r2SCAN predicts that CaMg3Ni8 (R3m) has a d(log moment)/d(log volume) of 2.78 and a B of 124 GPa. HSE06 predicts that Mg8Hg3RhS12 (P1) has a calculated Eg^dir of 2.37 eV. r2SCAN gives the (001) surface of Sc7AsS5 (Cmcm) (ending in half a plane of S over Sc and S) a vacuum work function of 3.5 eV. HSE06 predicts that N hopping between interstitial positions in zincblende InP (F-43m) (net charge 0, unpaired electrons: 1) (remark: In r2SCAN, at the highest saddle, a mostly filled level lies 0.20 eV above the host's conduction edge, so with that method's gap the defect may not hold this charge there) has a 3D migration energy barrier Em of 1.44 eV.